DD-r2SCANH with spin-orbit coupling run on PbHfO3 (space group Pbam) finished: excess of the least direct gap over the band gap by DD-r2SCANH = 0.00 eV
DD-r2SCANH with spin-orbit coupling run on TaSbO4 (space group No. 33) finished: excess of the least direct gap over the band gap by DD-r2SCANH = 0.00 eV
DD-r2SCANH with spin-orbit coupling run on PdPS (space group Pbcn) finished: excess of the least direct gap over the band gap by DD-r2SCANH = 0.17 eV
DD-r2SCANH with spin-orbit coupling run on Ag3AsSe4 (space group No. 31) finished: excess of the least direct gap over the band gap by DD-r2SCANH = 0.00 eV
DD-r2SCANH run on CoAl(BO3)2 (space group R-3) finished: excess of the least direct gap over the band gap by DD-r2SCANH = 0.14 eV
DD-r2SCANH run on Ho3ScO6 (space group No. 148) (remark: 4f levels left out) finished: excess of the least direct gap over the band gap by DD-r2SCANH = 0.00 eV